formula	symmetry	system	theory	remark	result	experiment
MoPtS2Se2	P-6m2	-	BEEF-vdW	doubtful: it relaxed to a cell whose proportions differ from the given one's by over 8%	frequency of the lowest Γ-point optical mode (negative values denote imaginary frequencies) -53.45 cm-1	-
CsMg4Bi3	P4/mmm	-	r²SCAN	-	frequency of the lowest Γ-point optical mode (negative values denote imaginary frequencies) 39.15 cm-1	-
HgBe3S2Se2	Pmm2	under biaxial strain of +1.6% in the (001) plane, other dimensions fixed	GGA-PBEsol	-	frequency of the lowest Γ-point optical mode (negative values denote imaginary frequencies) 35.74 cm-1; ⟨ε∞⟩ 6.987; orientationally averaged refractive index in the long-wavelength limit 2.643	-
IrIn6	P4/mmm	-1.5% isotropic strain within the (110) plane	r²SCAN	-	frequency of the lowest Γ-point optical mode (negative values denote imaginary frequencies) 20.35 cm-1	-
Si3GeSn2	I-4m2	+2% isotropic strain within the (001) plane	r²SCAN	-	frequency of the lowest Γ-point optical mode (negative values denote imaginary frequencies) 71.64 cm-1; average lattice thermal conductivity at 300 K 49.79 W m-1 K-1; κ_lat ⊥ c at 300 K 55.66 W m-1 K-1; average κL at 300 K (isotopically pure) 66.37 W m-1 K-1	-
ordered Ge0.6Si0.4	I41/amd	-	GFN1-xTB (tight binding)	-	frequency of the lowest Γ-point optical mode (negative values denote imaginary frequencies) 56.33 cm-1	-
ZnPtSn	F-43m	-	GGA-PBEsol	-	frequency of the lowest Γ-point optical mode (negative values denote imaginary frequencies) 140.0 cm-1; dimensionless electron–phonon coupling λel-ph 0.471; electron mean free path at 300 K 11.14 nm	-
SrLi2O2	I41/amd	-	HSE	-	frequency of the lowest Γ-point optical mode (negative values denote imaginary frequencies) -90.94 cm-1	-
ZrRuPtZn	Pmmm	-	HSE	-	frequency of the lowest Γ-point optical mode (negative values denote imaginary frequencies) 130.4 cm-1	-
HfO2	C2/m	-	GGA-PBEsol	-	frequency of the lowest Γ-point optical mode (negative values denote imaginary frequencies) 121.5 cm-1; ⟨ε∞⟩ 4.026; orientationally averaged refractive index in the long-wavelength limit 2.007	HfO2 (phase not stated): electronic permittivity = 4 (refractive index squared), refractive index = 1.95 (infrared)
sodium selenoantimonate	I-42m	-	GGA-PBEsol	-	frequency of the lowest Γ-point optical mode (negative values denote imaginary frequencies) 28.46 cm-1; ⟨ε∞⟩ 4.377; orientationally averaged refractive index in the long-wavelength limit 2.092; birefringence (ne − no) 0.082	-
ScRh3	P63/mmc	-	LDA	-	frequency of the lowest Γ-point optical mode (negative values denote imaginary frequencies) 106.2 cm-1	-
calcium tungstate	I41/a	at p = 6 GPa	PET-OMat-S (machine-learned potential)	-	frequency of the lowest Γ-point optical mode (negative values denote imaginary frequencies) 58.96 cm-1	-
HfAlC2	P4/mmm	uniaxial strain ∥ [001]: +1.2%	GGA-PBEsol	-	frequency of the lowest Γ-point optical mode (negative values denote imaginary frequencies) 130.8 cm-1	-
La2GeMoO8	I-4	+2.4% biaxial strain in the (001) plane, other dimensions held	r²SCAN	-	frequency of the lowest Γ-point optical mode (negative values denote imaginary frequencies) 89.31 cm-1; ⟨ε∞⟩ 4.222; orientationally averaged refractive index in the long-wavelength limit 2.055; birefringence (ne − no) -0.048	-
Y2BiO2	I4/mmm	+2.4% isotropic strain within the (100) plane	rev-vdW-DF2	-	frequency of the lowest Γ-point optical mode (negative values denote imaginary frequencies) 52.60 cm-1	-
SrCaAuBi	F-43m	-	LDA	-	frequency of the lowest Γ-point optical mode (negative values denote imaginary frequencies) 36.78 cm-1	-
ordered BeTe0.75Se0.25	Amm2	+3% isotropic strain within the (010) plane	GGA-PBEsol	-	frequency of the lowest Γ-point optical mode (negative values denote imaginary frequencies) 28.30 cm-1	-
OsPt5	Cmmm	-	GGA-PBEsol	-	frequency of the lowest Γ-point optical mode (negative values denote imaginary frequencies) 98.95 cm-1	-
Y2ZrAs3	I4/mmm	-	r²SCAN	-	frequency of the lowest Γ-point optical mode (negative values denote imaginary frequencies) 85.02 cm-1	-
Sn2HfS3Se3	P3m1	-	rVV10	-	frequency of the lowest Γ-point optical mode (negative values denote imaginary frequencies) 18.32 cm-1	-
ordered CdS0.25Te0.75	R3m	-	PET-OMAD-S (machine-learned potential)	-	frequency of the lowest Γ-point optical mode (negative values denote imaginary frequencies) 23.83 cm-1	-
AlCoB	P4/nmm	-	GGA-PBEsol	-	frequency of the lowest Γ-point optical mode (negative values denote imaginary frequencies) 206.6 cm-1	-
InCl2Br	C2/m	sheared by +4.5% between the [010] and [001] axes	PET-OMat-S+D3(BJ) (machine-learned potential)	-	frequency of the lowest Γ-point optical mode (negative values denote imaginary frequencies) 52.87 cm-1	-